Calculated properties

## α′-Ag3In(311) surface, 3.7 Å slab
r²SCAN results
electron work function: 4.17 eV

## AlC2InNb4 (P-6m2)
r²SCAN results
ħω_p,a: 5.0 eV
plasma energy along the c axis: 2.4 eV

## NiPd3Au2 (Cmmm)
r²SCAN results
absolute value of the spin moment μ_S at the Ni site (SOC included): 1.09 Bohr magnetons
absolute value of the spin moment μ_S at the Pd site (SOC included): 0.17 Bohr magnetons

## PPtSr2 (Amm2)
PET-OMat-S (machine-learned potential) results
lowest ω_opt(Γ) (< 0 if imaginary): 63.23 cm⁻¹

## FePt12V3 (P4/mmm)
r²SCAN results
magnetization: 0.45 T
spin polarisation at the Fermi level: 42 %

## HLi2MnO8P2 (P21)
r2SCAN+U shifted to the HSE06 gap results
refractive index n_b at 589 nm: 1.72
n(589 nm) at 5° from c: 1.75
refractive index at 589 nm nearly parallel to a*: 1.79

## half-Heusler GePdZr
r²SCAN results
net magnetization: 0.00 μB/atom

## Cu2S2SeSi (Imm2)
r²SCAN results
hole eff. mass (a direction): 0.37 mₑ
hole effective mass along c: 1.3 mₑ
m_h* (∥ b): 15 mₑ

## 1T-zirconium disulphide
HSE06+SOC results
ratio of electrical conductivity to relaxation time at 900 K without doping: 0.00066 ×10¹⁸ per Ω m s

## half-Heusler AlLiSi
r²SCAN results
fraction of the positive contribution to thermal expansion canceled by modes with negative Grüneisen parameters at room temperature (r2SCAN): 0.00 %
direction-averaged CLTE at room temperature (full QHA with r2SCAN): 12.2 ppm/K

## BeSiZr(11-24) surface (P63/mmc)
r²SCAN results
electron work function: 4.19 eV

## La3PdRu2 (P4/mmm)
r²SCAN results
EFG tensor eigenvalue V_zz for Ru: 1.36 ×10²¹ V/m²
η_Q(Ru): 0.00
Ru quadrupolar coupling constant C_Q (absolute value): 15.1 MHz
highest NQR transition frequency for Ru: 4.52 MHz
EFG tensor eigenvalue V_zz for Pd: 0.34 ×10²¹ V/m²
η_Q(Pd): 0.00

## MoN4Sr3 (C2/c)
HSE results
optical dielectric constant: 4.60
refractive index n: 2.14
birefringence magnitude: 0.053
normal-incidence reflectivity from ε_∞: 0.132
high-frequency polarizability α_∞: 19.6 Å³ per formula unit

## Au3In4Sr2Zn (P-4m2)
r²SCAN results
Au 5d PDOS per atom integrated over occupied states: 9.7
Au 5d-band center vs. E_F (occupied states): -4.84 eV
Zn 3d PDOS per atom integrated over occupied states: 10
Zn 3d-band center vs. E_F (occupied states): -7.46 eV
In 5s PDOS per atom integrated over occupied states: 1.4
In 5s-band center vs. E_F (occupied states): -5.57 eV

## Ni2O6ScTa (R3), at 300 kelvin
r2SCAN+U results
κ_L along a: 9.5 W/m-K
b-direction phonon thermal conductivity k_ph: 9.5 W/m-K
c-axis lattice thermal conductivity: 9.4 W/m-K

## ClEuO4S (P21/c)
HSE results
theoretical minimum direct energy gap: 1.36 eV

## Co6LiP4 (P-6m2)
r²SCAN results
net magnetization: 0.00 μB/atom

## polar orthorhombic hafnium(IV) oxide (Pca21), tantalum-zirconium pair (Ta_{Hf}–Zr_{Hf})
PBE0 results
remark: some electrons of Ta_Hf–Zr_Hf(-4) may be the host's own
(-3/-4) transition level above the valence band: 5.88 eV

## O60Ga40 glass, titanium interstitial defect (Ti_{i})
HSE results
remark: this method failed its lab check; a learned potential made the glass
std. dev. of the +3/+2 charge transition level (above VBM, over sites): 0.45 eV
std. dev. of the +2/+1 charge transition level (above VBM, over sites): 0.21 eV
std. dev. of the +3/+1 charge transition level (above VBM, over sites): 0.20 eV

## PbSnTe2 (R-3m), tellurium vacancy (V_{Te})
r2SCAN+rVV10 with HSE06 band edges results
remark: further charges may be stable
(+2/0) transition level above the valence band: 0.40 eV
(+2/0) transition level below the conduction band: 0.26 eV

## KTa0.75Sb0.25O3/K0.5Ag0.5Ta0.75Sb0.25O3 on PrScO3(001)
a dielectric-dependent hybrid+SOC results
remark: this method failed a lab check: barrier for electrons
electron barrier from the first layer into the second layer: 0.011 eV

## Ag5Cl12Mg (C2/m)
r2SCAN+rVV10 results
ΔE_f: -0.81 eV atom⁻¹

## BaO3Sr2 (P-3m1)
r²SCAN results
(s11 + s12) at T = 0 K: 6.26 1/TPa
S13 at 0 K: -2.21 1/TPa
S33 at 0 K: 8.18 1/TPa

## ZrNBr homobilayer (parent space group 59)
r2SCAN+rVV10 results
remark: this method failed a lab check: normal stiffness
interfacial normal stiffness: 36.5 GPa/nm

## Mn(SO4)2 (manganese disulfate) (C2/m)
r2SCAN+U+rVV10 results
average QTAIM atomic volume of Mn: 7.2 Å^3
average QTAIM atomic volume of S: 3.6 Å^3
average QTAIM atomic volume of O: 15.0 Å^3

## MgTe3Zn2 (Cc), zinc self-interstitial (Zn_{i})
r2SCAN+rVV10 with HSE06 band edges results
remark: further charges may be stable
(+2/0) transition level above the valence band: 1.22 eV
(+2/0) transition level below the conduction band: 1.37 eV

## CrP4 (chromium tetraphosphide) (C2/c)
revPBE results
longitudinal acoustic velocity (v_L): 7.67 km s⁻¹
shear-wave speed: 4.91 km s⁻¹
Debye characteristic temperature: 633 K

## CsPd2Hg (R-3m)
r²SCAN results
average QTAIM atomic volume of Cs: 42.2 Å^3
average QTAIM atomic volume of Pd: 24.5 Å^3
average QTAIM atomic volume of Hg: 28.5 Å^3

## MoNi2Si3 (Pmc21)
r²SCAN results
450 nm reflectance: 43 %
550 nm reflectance: 46 %
633 nm reflectance: 47 %
650 nm reflectance: 47 %

## Zr2Au2Zn15 (R-3m)
r²SCAN results
density of states at the Fermi energy including spin-orbit interaction: 0.26 per eV per atom

## Ti3Pt2PdIn2Al (Amm2)
LDA results
remark: doubtful: it includes the strain energy of another functional's geometry
ΔE_f: -0.68 eV atom⁻¹

## CuRh2Sr3 (R-3c)
r²SCAN results
free-carrier plasma energy without interband screening: 3.50 eV
unscreened plasma energy (minimum over polarisation directions): 1.71 eV
lowest plasmon energy: 7.76 eV
opaque-surface solar absorptance α_sol: 51 %
visible light transmittance of a 10 nm film: 41 %
hyperbolic window width: 0.00 eV